Computed values

We ran r2SCAN+rVV10 on Ag₅MnCl₁₂ (space group C2/m) and found that its field gradient Vzz (Mn) is -0.38 ×10²¹ V/m², its field gradient's asymmetry (Mn) is 0.33, its quadrupole coupling size (Mn) is 3.04 MHz and its highest NQR line (Mn) is 0.895 MHz.
When AgBSe2 (space group P-1) is calculated with r2SCAN+rVV10, the field gradient Vzz (Ag) is 11.8 ×10²¹ V/m², the field gradient's asymmetry (Ag) is 0.16, the field gradient Vzz (B) is 2.23 ×10²¹ V/m², the field gradient's asymmetry (B) is 0.33, the quadrupole coupling size (B) is 2.19 MHz and the highest NQR line (B) is 1.11 MHz.
We ran r2SCAN on SrCu₂Zn₁₀ (space group Fmmm) and found that its field gradient Vzz (Sr) is 2.57 ×10²¹ V/m², its field gradient's asymmetry (Sr) is 0.80, its quadrupole coupling size (Sr) is 19.0 MHz, its highest NQR line (Sr) is 2.99 MHz, its field gradient Vzz (Cu) is -1.75 ×10²¹ V/m² and its field gradient's asymmetry (Cu) is 0.13.
When BaAu2GeSeS3 (space group P1) is calculated with r2SCAN+rVV10, the field gradient Vzz (Ba) is -7.27 ×10²¹ V/m², the field gradient's asymmetry (Ba) is 0.69, the quadrupole coupling size (Ba) is 41.5 MHz, the highest NQR line (Ba) is 22.3 MHz and the field gradient's asymmetry (Ge) is 0.97.